Compound; Symmetry; Case; Theory; Remark; Result
intermetallic BaMg3Rh2; Cmcm; -; r2SCAN meta-GGA; -; "ε1 at 633 nm -6.0; imaginary part of the dielectric constant at a wavelength of 633 nm 19"
Na2Pa2Te5 (sodium protactinium telluride); Cmce; -; r2SCAN+rVV10; -; "distance to the convex hull 34 meV atom⁻¹; atomization energy per atom 4.26 eV/atom; ρ 6.86 g/cm³; formation energy with SOC -1.090 eV/atom"
Mg2Ge4Te2SSe3; Cm; -; WC; -; calculated energy gap 0.3 eV
Zr3Zn2Ga; Cmmm; -; r2SCAN meta-GGA; -; "Ga quadrupolar coupling constant CQ (absolute value) 19.8 MHz; highest Ga NQR frequency 9.91 MHz"
intermetallic VCu2; I4/mmm; -; r2SCAN meta-GGA; -; "shortest Cu–Cu distance 2.52 Å; shortest V–V distance 2.57 Å"
monoclinic CsHSO4; -; -; r2SCAN meta-GGA; without LO-TO splitting; highest phonon wavenumber at q = 0 (without LO–TO splitting) 3013 cm^-1
BaSn(PO4)2; C2/m; -; r2SCAN meta-GGA; without LO-TO splitting; highest phonon wavenumber at q = 0 (without LO–TO splitting) 1187 cm^-1
intermetallic Ni2Pd9Pt; P4/mmm; -; r2SCAN meta-GGA; -; DOS at EF 1.19 per eV per atom
RhPtSb4 (rhodium platinum antimonide); P2_1/c; -; r2SCAN meta-GGA; -; EFG tensor eigenvalue Vzz for Rh -2.26 ×10²¹ V/m²
intermetallic Co2Pt7; P6_3/mcm; -; r2SCAN meta-GGA; -; "ρ 18.74 g/cm³; E_hull (compound itself excluded from the hull) 53 meV atom⁻¹; atomization energy per atom 5.54 eV/atom; total DOS at the Fermi energy 0.90 per eV per atom"
GaAsO4; C222_1; p-type transport; HSE06 + SOC; The holes are so heavy that they may hop rather than move in bands, which the calculation assumes; "S at carrier concentration 1e+18 cm⁻³ and T = 600 K 834 μV K⁻¹; S at carrier concentration 1e+19 cm⁻³ and T = 600 K 636 μV K⁻¹; S at carrier concentration 1e+20 cm⁻³ and T = 600 K 438 μV K⁻¹; S at carrier concentration 1e+21 cm⁻³ and T = 600 K 242 μV K⁻¹"
Bi2Y4SbAs; P2/m; -; r2SCAN+rVV10; -; cell volume per atom 29 Å³/atom